crystal  symmetry  system  theory  remark  result
nitryl fluoride  Aea2  (001) facet  r²SCAN+rVV10  perhaps lowered by a distortion  surface energy per unit area 0.08 J/m2
ScPtGa4  Cmcm  -  DFT (r2SCAN)  -  DOS at E_F 0.26 per eV per atom
La2GeTe  R-3m  -  r²SCAN+rVV10  -  imaginary part of the interband dielectric function at 3 eV 9.5; imaginary part of the interband dielectric function at 5 eV 9.6
MgAu7  I4/mmm  -  DFT (r2SCAN)  -  enthalpy of formation -0.21 eV atom⁻¹